Computed values

[r2SCAN meta-GGA] La₂PtP₂ (P6₃/mmc): phosphorus 3p occupation number per atom = 3.8, centroid of the occupied P 3p PDOS (EF = 0) = -2.72 eV
[r2SCAN meta-GGA] Au₂HfAl (Fm-3m): real permittivity ε′ at 633 nm = -5.3, imaginary permittivity ε″ at 633 nm = 24
[r2SCAN meta-GGA] Ni5AuSe8 (F-43m): bulk modulus B0 = 85 GPa
[DFT (PBEsol)] PbSe (P21/m), at 1.5 GPa: lowest ω_opt(Γ) (< 0 if imaginary) = 30.37 cm-1
[r2SCAN meta-GGA] V₃CAs (Cmcm): plasma frequency = 3.51 eV, RMS Fermi velocity = 2.98 ×10⁵ m/s, product of electrical resistivity ρ and carrier mean free path λ = 12.6 ×10⁻¹⁶ Ω m², minimum unscreened plasma frequency = 2.97 eV, largest principal plasma frequency = 3.84 eV, resistivity scaling figure of merit ρλ for the best axis = 10.9 ×10⁻¹⁶ Ω m²
[r²SCAN+rVV10] Rb₂HfSe₃ (Cmcm): electric field gradient Vzz at Rb = -3.23 ×10²¹ V/m², asymmetry parameter η of the Rb EFG tensor = 0.99, absolute value of the nuclear quadrupole coupling constant of rubidium = 10.4 MHz, highest Rb NQR frequency = 6.01 MHz, electric field gradient Vzz at Hf = 7.82 ×10²¹ V/m², asymmetry parameter η of the Hf EFG tensor = 0.93
[r²SCAN+rVV10] Ag (100) [Fm-3m] on a Sb₂S₃ (100) [Pnma] substrate (remark: this method failed a lab check: work of separation): work of separation (WoS) = 0.67 J m⁻²
[r2SCAN meta-GGA] NbNiPt₆ (Fmmm): Nb 4d contribution to N(EF) in states per eV per Nb atom = 0.44, Ni 3d contribution to N(EF) in states per eV per Ni atom = 1.29, Pt 5d contribution to N(EF) in states per eV per Pt atom = 0.58
[r²SCAN+rVV10] MgGa2Te4 (I-42m): electron eff. mass (ab plane) = 0.17 m_e, electron mass parallel to the c-axis = 0.21 m_e
[r²SCAN with HSE06 band edges] Li2ZnSnSe4 (Pc), Sn on Zn's site: charge-state transition level (+1/+2) referenced to the VBM = 1.16 eV, charge-state transition level (+1/+2) under the CBM = 1.42 eV, charge-state transition level (0/+1) referenced to the VBM = 1.41 eV, charge-state transition level (0/+1) under the CBM = 1.16 eV, charge-state transition level (−1/0) referenced to the VBM = 2.42 eV, charge-state transition level (−1/0) under the CBM = 0.16 eV
[r²SCAN+rVV10 shifted to the HSE06 gap] C₂₄H₂₃NO₅S (P1): 589 nm refractive index along an indicatrix axis inclined at 39° to b = 1.63, RI at 589 nm (vibration direction 30° from a) = 1.83, refractive index (589 nm, 27° from c) = 1.98
[rev-vdW-DF2] Re2C (P63/mmc): ρ = 18.38 g/cm^3, energy above the convex hull of competing phases = -35 meV per atom, DOS at the Fermi level = 0.25 per eV per atom
[HSE06 hybrid DFT] Cu₂MgSiS₄ (I-42m), point defect V_Si: charge-state transition level (−4/−3) under the CBM = 0.54 eV
[r2SCAN meta-GGA] YOs2SiC (Cmcm): magnetic moment per atom = 0.00 μB per atom
[r2SCAN meta-GGA] CaGaO(BO₃) (Ccc2): powder SHG coefficient = 0.52 pm/V, maximum second-order NLO coefficient d for co-polarized fundamental and SH waves = 0.86 pm/V, nonlinear optical Miller delta δM = 0.105 pm/V
[r2SCAN meta-GGA] V₄Re (R-3m): R at λ = 450 nm = 54 %, R at λ = 550 nm = 55 %, R at λ = 633 nm = 57 %, R at λ = 650 nm = 57 %
[r2SCAN meta-GGA] La₂Pt₄Ga₃ (Cmce): minimum Pt–Ga interatomic distance = 2.57 Å, minimum La–Pt interatomic distance = 3.03 Å
[r2SCAN meta-GGA] Cu₇Ag (P4/mmm): average volume per atom = 12.2 Å³ per atom
[r2SCAN meta-GGA] CuSeO3 (P-1), (01-1) surface, ending in Se (out of SeO) over O, half a plane of Cu, O (out of SeO) and O, from the bulk band edges: surface electron affinity = 5.17 eV
[r2SCAN meta-GGA] B2 cobalt aluminide (Pm-3m): mean CLTE (100 K) = 3.7 ppm/°C, mean CLTE (200 K) = 8.0 ppm/°C, mean CLTE (300 K) = 9.6 ppm/°C, mean CLTE (400 K) = 10.3 ppm/°C, mean CLTE (500 K) = 10.7 ppm/°C, mean CLTE (700 K) = 11.0 ppm/°C
[mTASK] Al2PN (Amm2): threshold energy for strong absorption (10 per micrometer) = 3.602 eV, 589 nm reflectivity = 20.84 %, index of refraction at 589 nm = 2.659, extinction coefficient at 589 nm = 0.217, index of refraction at 193 nm = 3.064, extinction coefficient at 193 nm = 1.640
[HSE06 hybrid DFT] monoclinic hafnium oxide (P2₁/c), N_O-Hᵢ associate (remark: shallow levels aren't counted): most negative thermodynamically stable charge state = -2 e
[r2SCAN meta-GGA] TlCd₂PaO₆ (R3): CBM effective mass = 0.55 m_e
[r²SCAN+rVV10] NaBiSnCl₆ (P-31c): absolute value of the nuclear quadrupole coupling constant of bismuth = 37.4 MHz, highest Bi NQR frequency = 6.23 MHz, electric field gradient Vzz at Sn = 0.87 ×10²¹ V/m², asymmetry parameter η of the Sn EFG tensor = 0.00, electric field gradient Vzz at Cl = 10.9 ×10²¹ V/m², asymmetry parameter η of the Cl EFG tensor = 0.59
[HSE06+SOC] Y₃Cu₃Sb₄ (I-43d): intrinsic Seebeck coefficient at 300 K with DOS scattering = -801 μV K⁻¹, intrinsic Seebeck coefficient at 600 K with DOS scattering = -423 μV K⁻¹, intrinsic Seebeck coefficient at 900 K with DOS scattering = -285 μV K⁻¹
[r2SCAN meta-GGA] La₄RuRh₂ (C2/m): R at λ = 450 nm = 55 %, R at λ = 550 nm = 52 %, R at λ = 633 nm = 53 %, R at λ = 650 nm = 53 %
[rev-vdW-DF2] LuInCl₆ (C2/c): ρ = 3.805 g/cm^3, avg. NN distance rNN = 2.564 Å, a-axis lattice constant = 12.06 Å, b = 11.31 Å, lattice constant c = 6.539 Å, conventional unit cell angle β = 100.5 deg
[HSE06 hybrid DFT] sapphire (alumina), La_Al-V_Al associate (remark: La_Al–v_Al(+2) can rearrange into a lower defect; the host may rearrange around La_Al–v_Al(+2); La_Al–v_Al(0) can rearrange into a lower defect; the host may rearrange around La_Al–v_Al(0); La_Al–v_Al can rearrange into a lower defect): charge-state transition level (0/+2) referenced to the VBM = 0.53 eV, charge-state transition level (0/+2) under the CBM = 7.58 eV
[r2SCAN meta-GGA] ordered PtGe₀.₅Sn₀.₅ (Pmma): ρ = 12.80 g/cm^3, avg. NN distance rNN = 2.678 Å
[r²SCAN+rVV10] CaRuF₆ (C2/m): average QTAIM atomic volume of Ca = 12.1 Å³, average QTAIM atomic volume of Ru = 10.6 Å³, average QTAIM atomic volume of F = 13.7 Å³
[r2SCAN meta-GGA] CuNiCoS4 (Imma): ε2 at 0.5 eV excluding the intraband (Drude) term = 12, ε2 at 0.75 eV excluding the intraband (Drude) term = 16, ε2 at 1 eV excluding the intraband (Drude) term = 18, ε2 at 1.25 eV excluding the intraband (Drude) term = 19, ε2 at 1.5 eV excluding the intraband (Drude) term = 19, ε2 at 2 eV excluding the intraband (Drude) term = 15
[r2SCAN meta-GGA] Hf₃FeZn₂ (Cmmm): theoretical band gap in the presence of spin-orbit coupling = 0.00 eV